DFT results

NiMnF6 (#148)
functional: r2SCAN+rVV10
calculated E_gap: 1.88 eV

Fe2Pd8Au (Immm)
functional: DFT-r2SCAN
calculated E_gap: 0.00 eV

Cu3PtCa2Ge4 (#115)
functional: DFT-r2SCAN
calculated E_gap: 0.00 eV

Ga3Cu2 (#164), under uniaxial strain of +1.5% in the [0001] direction
functional: DFT-r2SCAN
calculated E_gap: 0.00 eV

ScSbSe3 (#11)
functional: DFT-r2SCAN
remark: doubtful: this method may have relaxed the cell to another structure than the given one
calculated E_gap: 0.94 eV

Nb2MnTe4 (#12)
functional: DFT-HSE06
calculated E_gap: 0.00 eV

ordered Zn0.5Hg0.5TiO3 (#146), under uniaxial strain of -1.2% in the [0001] direction
functional: r2SCAN+D3(BJ)
calculated E_gap: 2.91 eV

Y(CH3ON)2(HCO2)3 (#5)
functional: DFT-HSE06
calculated E_gap: 6.44 eV

diiron silicide (Fe2Si) (#164), (0001) in-plane biaxial strain of +0.5%
functional: DFT-HSE06
calculated E_gap: 0.00 eV

2H-tantalum(IV) sulfide, +3% uniaxial deformation along [1-100], cell otherwise fixed
functional: DFT-r2SCAN
calculated E_gap: 0.00 eV

PbSe (R-3m)
functional: rev-vdW-DF2
calculated E_gap: 0.00 eV
measured: PbSe (Fm-3m): band gap 0.28 eV (300 K)

GaTiSc (#129)
functional: WC
calculated E_gap: 0.00 eV

Ca2InCl5 (Cmcm)
functional: DFT-HSE06
calculated E_gap: 4.39 eV

Pd5InBi (P4/mmm)
functional: DFT-r2SCAN
calculated E_gap: 0.00 eV

ordered Si0.5Ge0.3Sn0.2 (#8)
functional: HSE06@PBE
calculated E_gap: 0.61 eV

ordered Hf0.5Zr0.5GeO4 (#119)
functional: DFT-HSE06
calculated E_gap: 6.29 eV

RhPbRbF6 (#74)
functional: DFT-r2SCAN
calculated E_gap: 1.35 eV

Na2Pd3O4 (Immm), -1% uniaxial strain along [001]
functional: DFT-r2SCAN
calculated E_gap: 0.59 eV

AlGeTe3 (#12)
functional: evGW@r2SCAN
calculated E_gap: 1.89 eV

AlYC (#63), (110) face, film 16.2 angstroms in thickness
functional: DFT-HSE06
calculated E_gap: 0.00 eV

C14H15ClCuN2O7 (P-1)
functional: r2SCAN+rVV10
calculated E_gap: 1.71 eV

Be8Zn2Li3B3O16 (#81)
functional: DD-RSH-CAM with spin-orbit coupling
calculated E_gap: 9.59 eV

Ga3NAsSb (#44), (100) face, film 7.5 angstroms in thickness
functional: DFT-r2SCAN
calculated E_gap: 0.00 eV

K2BaO4 (#139)
functional: DFT-HSE06
calculated E_gap: 1.22 eV

AlY2N3 (#71), (010) in-plane biaxial strain of +2.4%
functional: DFT-HSE06
calculated E_gap: 1.57 eV

VSnF2 (#12)
functional: DFT-HSE06
calculated E_gap: 0.00 eV

BaBi(CO3)2 (C2/c)
functional: DFT-HSE06
calculated E_gap: 0.00 eV

Bi2SnHg (#59)
functional: r2SCAN+rVV10
calculated E_gap: 0.00 eV

Sr3Ca (C2/m)
functional: DFT-r2SCAN
calculated E_gap: 0.00 eV

HgNaBrF2 (#11)
functional: DFT-HSE06
calculated E_gap: 3.53 eV

Pt4NbS6Se4 (#156), under uniaxial strain of +1.6% in the [11-20] direction
functional: DFT-HSE06
calculated E_gap: 0.00 eV

IrSm2LiO6 (#14)
functional: DFT-HSE06
remark: 4f levels left out
calculated E_gap: 1.52 eV